First-principles data

| compound | space group | functional | remark | result |
|---|---|---|---|---|
| monoclinic W4O24P5 | Cc | r2SCAN+U | - | C44 54.0 GPa; C55 36.1 GPa; C66 43.9 GPa; C15 -11.8 GPa; C25 11.5 GPa; C35 12.0 GPa |
| monoclinic C5H10F2N2 | C2/c | r2SCAN+rVV10 | - | C44 6.0 GPa; C55 6.1 GPa; C66 6.3 GPa; C15 0.0 GPa; C25 2.0 GPa; C35 -0.1 GPa |
| tetragonal Mo4SiB | P4/mcc | r2SCAN | - | C11 464 GPa; C12 179 GPa; C13 196 GPa; C33 428 GPa; C44 157 GPa; C66 161 GPa |
| Ga(NO2)(NO3)4 | C2 | r2SCAN+rVV10 | - | C46 0.4 GPa |
| monoclinic Y6SiSe5 | C2/m | r2SCAN | - | C46 22.2 GPa |
| tetragonal MgCa5 | P4/mmm | r2SCAN | - | C11 35.0 GPa; C12 7.7 GPa; C13 18.3 GPa; C33 21.6 GPa; C44 19.6 GPa; C66 13.0 GPa |
| tetragonal ZnFe4V5 | P4/mmm | r2SCAN | - | C11 233 GPa; C12 63.8 GPa; C13 74.4 GPa; C33 210 GPa; C44 107 GPa; C66 105 GPa |
| ScCuSi3 | P2/m | r2SCAN | - | C44 79.6 GPa; C55 72.5 GPa; C66 64.1 GPa; C15 -18.2 GPa; C25 15.2 GPa; C35 -21.2 GPa |
| orthorhombic AlInSrS4 | Cmcm | r2SCAN+rVV10 | elastically unstable | C44 -5.6 GPa; C55 10.2 GPa; C66 7.8 GPa |
| monoclinic Er3LaS6 | P2_1/m | r2SCAN | - | C46 -1.3 GPa |
| monoclinic In2Ni4La3 | C2/m | r2SCAN | - | C11 88.7 GPa; C12 65.3 GPa; C13 62.1 GPa; C22 115 GPa; C23 74.0 GPa; C33 101 GPa |
| rhombohedral CuFeP2O8 | R3 | r2SCAN+U | - | C15 0.6 GPa |
| hexagonal Sn3NiZr5 | P6_3/mcm | r2SCAN | - | C11 214 GPa; C12 88.3 GPa; C13 65.1 GPa; C33 196 GPa; C44 62.4 GPa |
| tetragonal AgSiBO4 | I-4 | r2SCAN | - | C16 -2.5 GPa |
| rhombohedral Fe7Mn2Hf3 | R-3m | r2SCAN | - | C11 256 GPa; C12 85.6 GPa; C13 58.5 GPa; C33 277 GPa; C44 65.0 GPa; C14 3.8 GPa |
| triclinic C28H38Cl2Cu2N2P2PtS2 | P-1 | r2SCAN+rVV10 | - | C24 3.7 GPa; C25 2.9 GPa; C26 5.9 GPa; C34 0.4 GPa; C35 1.1 GPa; C36 1.6 GPa |
| C6H16F4N2Si | P21 | r2SCAN+rVV10 | - | C44 11.4 GPa; C55 4.1 GPa; C66 5.9 GPa; C15 2.8 GPa; C25 2.2 GPa; C35 -2.7 GPa |
| monoclinic SrGeRuO5 | C2/c | r2SCAN | - | C11 199 GPa; C12 79.4 GPa; C13 58.9 GPa; C22 255 GPa; C23 79.9 GPa; C33 244 GPa |
| rhombohedral Al15HfTb4 | R-3m | r2SCAN | - | C11 164 GPa; C12 37.1 GPa; C13 51.6 GPa; C33 176 GPa; C44 77.3 GPa; C14 -0.4 GPa |
| orthorhombic SnBa2Sb2 | Cmc2_1 | r2SCAN+rVV10 and r2SCAN | - | C11 61.3 GPa; C12 27.7 GPa; C13 15.5 GPa; C22 55.2 GPa; C23 17.6 GPa; C33 51.2 GPa |
| triclinic C15H17N3O | P-1 | r2SCAN+rVV10 | - | C45 1.0 GPa; C46 -0.5 GPa; C56 -1.2 GPa |
| CaBi2RuO6 | C2 | r2SCAN | - | C44 36.1 GPa; C55 37.1 GPa; C66 23.2 GPa; C15 20.4 GPa; C25 5.9 GPa; C35 9.5 GPa |
| monoclinic LiBS2O8 | Pc | r2SCAN | - | C46 0.3 GPa |
| Tb(HCO2)3 | R3m | r2SCAN | - | C11 154 GPa; C12 81.8 GPa; C13 57.2 GPa; C33 144 GPa; C44 37.9 GPa; C14 -8.5 GPa |
| orthorhombic MgCO3 | Pnma | r2SCAN | - | C11 155 GPa; C12 59.0 GPa; C13 80.9 GPa; C22 210 GPa; C23 92.3 GPa; C33 191 GPa |
| orthorhombic IrCo2Zr2 | Immm | r2SCAN | - | C11 262 GPa; C12 157 GPa; C13 132 GPa; C22 299 GPa; C23 142 GPa; C33 232 GPa |
| Sc3IrGaAl2Ge2 | Amm2 | r2SCAN | - | C44 69.9 GPa; C55 98.2 GPa; C66 99.2 GPa |
| orthorhombic Ag2Mg10Sr | Fmmm | r2SCAN | - | C44 35.3 GPa; C55 11.2 GPa; C66 18.6 GPa |
| triclinic Cu2AgGeF8 | P-1 | r2SCAN | - | C11 55.3 GPa; C12 23.9 GPa; C13 28.6 GPa; C22 68.5 GPa; C23 35.7 GPa; C33 94.7 GPa |
| monoclinic SrSiAs2O8 | C2/m | r2SCAN | - | C11 133 GPa; C12 69.9 GPa; C13 29.7 GPa; C22 276 GPa; C23 42.9 GPa; C33 124 GPa |
| C7H9CuNO7P2 | P-1 | r2SCAN+rVV10 | - | C11 63.8 GPa; C12 22.3 GPa; C13 22.4 GPa; C22 95.3 GPa; C23 21.9 GPa; C33 46.9 GPa |
| tetragonal Al4GaRh5 | P4/mmm | r2SCAN | - | C11 348 GPa; C12 150 GPa; C13 150 GPa; C33 348 GPa; C44 116 GPa; C66 116 GPa |